Cd$_{5}$S$_{3}$SeTe$_{2}$Zn (Cm), -2% biaxial strain parallel to (010) by HSE06 hybrid DFT => longest Cd bond length in the first coordination shell 2.814 Å, ε$_{zz}$ (z normal to the (010) plane) 2.079 %